DFT results

Crystal & Symmetry & Functional & Result \\
\hline
Sn & C2/m & DFT (LDA) & cell volume (16 atoms) 549.1 Å³ \\
Ti3Si4C7 & R3m, no. 160 & DFT (PBEsol) & cell volume (hexagonal axes, Z = 3) 478.5 Å³ \\